Simulation summary

## amorphous As36Ga28S36
r²SCAN+rVV10 results
remark: a learned potential made the glass
isochoric specific heat capacity from harmonic phonons at 500 K: 0.416 J/g·K
isochoric specific heat capacity from harmonic phonons at 600 K: 0.420 J/g·K

## LaAg₂SnSe₄ in P2/m
r²SCAN+rVV10 results
average net Bader charge per Ag atom: 0.38 e
average net Bader charge per La atom: 1.81 e
average net Bader charge per Sn atom: 1.06 e
average net Bader charge per Se atom: -0.91 e

## SrAg₄As₂ in R3̄m
DFT (r2SCAN) results
4d orbital population per Ag atom (occupied states): 9.9
band center ε_4d − EF of occupied Ag states: -5.04 eV
4s orbital population per As atom (occupied states): 1.8
band center ε_4s − EF of occupied As states: -11.21 eV
4p orbital population per As atom (occupied states): 4.4
band center ε_4p − EF of occupied As states: -3.01 eV

## Zn₂SnSe₄ in I4̄, Sn_Zn, 2c site at fractional coordinates (0, 0.5, 0.25), growth optimized for forming this defect
r²SCAN+rVV10 with HSE06 band edges results
E_f(q = +2, EF = E_VBM): -0.93 eV
E_f(q = 0, EF = E_VBM): 1.39 eV

## C₁₈H₉BBrF₂N₃ in P1̄
r²SCAN+rVV10 results
valence-band separation Ev1 − Ev2: 0.00 eV

## Dy₂CoGe₂ in C2/m
DFT (r2SCAN) results
average QTAIM atomic volume of Dy: 17.5 Å3
average QTAIM atomic volume of Co: 16.0 Å3
average QTAIM atomic volume of Ge: 23.5 Å3

## La₄CuAl₃O₁₂ in Im3̄m
DFT (r2SCAN) results
valence-band separation Ev1 − Ev2 within the VBM spin channel: 0.00 eV

## LaVO4 in P4/nbm
DFT (r2SCAN) results
V quadrupolar coupling magnitude: 7.75 MHz
highest ν_NQR(V): 1.66 MHz
principal EFG component Vzz at the O site: -3.54 ×10²¹ V/m²
(Vxx − Vyy)/Vzz at the O site: 0.66
O quadrupolar coupling magnitude: 2.19 MHz
highest ν_NQR(O): 0.613 MHz